Computed values

r²SCAN+U gives the (110) surface of CrNbO4 [C2/m] (ending in O over O and Cr) a surface energy of 1.03 J m-2.
r2SCAN predicts that a (010) slab of zinc selenite [No. 61] (O termination above ZnO) has a surface energy of 0.53 J m-2.
r2SCAN predicts that a (111) slab of intermetallic La3Ga2Sn3 [No. 63] (GaSn termination above LaSn) has a surface energy of 0.89 J m-2.
rev-vdW-DF2 predicts that the (001) surface of Ca4PdIn [C2/c] (8.4 Å film) (remark: doubtful: it includes the strain energy of another functional's geometry) has a surface energy of 0.74 J m-2.
r²SCAN+rVV10 predicts that the (110) surface of Cu2GeSb2S6 [I-42m] has a surface energy of 0.39 J m-2.
r2SCAN predicts that a (103) slab of Ga4 Sb2 Sn1 Te1 [No. 121] has a surface energy of 0.59 J m-2.
r²SCAN+rVV10 predicts that a (10-11) slab of intermetallic RuCo6 [No. 148] (12.4 Å thick film) (remark: doubtful: it includes the strain energy of another functional's geometry) has a surface energy of 3.03 J m-2.
r2SCAN predicts that a (131) slab of niobium boride (Nb2B3) [No. 63] has a surface energy of 2.56 J m-2.
r²SCAN+U predicts that the (001) surface of Sr2NiUO6 [P21/c] (ending in half a plane of Sr2O2 over 2 O) has a surface energy of 1.16 J m-2.
r2SCAN gives the (101) surface of YCo4B4 [P42/nmc] (ending in half a plane of Y2B2 over Co) a surface energy of 2.71 J m-2.
r2SCAN predicts that the (210) surface of CrNiP [Pnma] (ending in P over Cr) has a surface energy of 1.43 J m-2.
r2SCAN predicts that a (10-13) slab of intermetallic Hf2Ta2Al3 [No. 191] has a surface energy of 2.40 J m-2.